DFT results

AlCu3 [R-3m] by MACE-MPA-0 (machine-learned potential) -> unit cell volume (hexagonal axes) 149.7 Å³, number of formula units Z 3, volume per atom 12.47 Å³
C4H6S4 [#14] by HSE06+D3(BJ) -> unit cell volume (Z = 2) 353.4 Å³
Ti6In2O [#225] by PBEsol -> unit cell volume 563.0 Å³, number of atoms in the cell 36
ZrTcGa [#74] by r2SCAN -> unit cell volume 201.5 Å³, number of formula units Z 4, volume per atom 16.79 Å³
YSc3Pt4Sb4 [P-43m] by r²SCAN+rVV10 -> unit cell volume 261.0 Å³, number of formula units Z 1
CaAs2O6 [#162] by PET-OMAD-S (machine-learned potential) -> unit cell volume (9 atoms) 105.7 Å³
RbPaSe3 [#194] by r²SCAN+rVV10 -> unit cell volume 342.8 Å³, number of formula units Z 2
one-dimensional long-period superstructure PdCu3 [#123] by r2SCAN -> unit cell volume (Z = 7) 346.9 Å³
LiIr2Si [#225] by BEEF-vdW -> unit cell volume (16 atoms) 197.6 Å³
Mg2VO3 [#139] by r2SCAN -> unit cell volume 114.6 Å³, number of formula units Z 2
InGaP2 [#26] by GFN1-xTB (tight binding) -> unit cell volume 192.5 Å³, number of formula units Z 2, volume per atom 24.06 Å³
Mg3La [#221] by r2SCAN -> unit cell volume (Z = 1) 113.0 Å³, volume per atom 28.24 Å³
Ni2Ag5 [C2/m] by HSE06 -> unit cell volume (14 atoms) 217.9 Å³, volume per atom 15.56 Å³
Rb2BaPt2Te4 [#71] by r²SCAN+rVV10 -> unit cell volume (18 atoms) 594.9 Å³
NbTiMo4 [#156] by r2SCAN -> unit cell volume 95.68 Å³, number of formula units Z 1, volume per atom 15.95 Å³
Sr2TiMoO6 [#87] by PBE -> unit cell volume 250.6 Å³, number of formula units Z 2
MoMnFeZn [#216] by r2SCAN (remark: doubtful) -> unit cell volume 221.0 Å³, number of atoms in the cell 16
ScSbSeTe2 [#160] by LDA -> unit cell volume (hexagonal axes, 15 atoms) 410.9 Å³, volume per atom 27.39 Å³
YAgBr4 [Cmmm] by HSEsol -> unit cell volume 374.3 Å³, number of formula units Z 2
beta-tellurium trioxide by PBEsol -> unit cell volume (hexagonal axes, Z = 6) 280.5 Å³
lithium azide [#12] by mBEEF -> unit cell volume (Z = 2) 87.73 Å³
Na2LiIn2Bi3 [Cmcm] by r²SCAN+rVV10 -> unit cell volume (Z = 4) 961.3 Å³
Tl3ClBr2 [#187] by PBEsol -> unit cell volume 202.9 Å³, number of formula units Z 1, volume per atom 33.82 Å³
In3AsSe3 [#156] by HSE06+D3 -> unit cell volume (7 atoms) 185.7 Å³
CeY2In3 [#123] by HSE06 (remark: doubtful) -> unit cell volume (Z = 1) 164.5 Å³, volume per atom 27.42 Å³
MnFeF6 [#123] by r²SCAN+U -> unit cell volume 114.2 Å³, number of formula units Z 1, volume per atom 14.28 Å³
CuSn2Sb3 [Cc] by r2SCAN -> unit cell volume 763.2 Å³, number of atoms in the cell 24, volume per atom 31.80 Å³
U2TiC2 [#12] by r2SCAN -> unit cell volume 136.8 Å³, number of formula units Z 2, volume per atom 13.68 Å³
MoAlB MAB phase [#63] by PBEsol -> unit cell volume 137.8 Å³, number of atoms in the cell 12
NpPd2Si2 [#139] by CHGNet 0.3.0 (machine-learned potential) (remark: not the ground state) -> unit cell volume 170.2 Å³, number of formula units Z 2
CrVO3 [R3c] by r2SCAN (remark: not the ground state) -> unit cell volume (hexagonal axes) 299.3 Å³, number of atoms in the cell 30
Ni3Mo2O8(TeO3) [#12] by r²SCAN+U -> unit cell volume (68 atoms) 825.5 Å³, volume per atom 12.14 Å³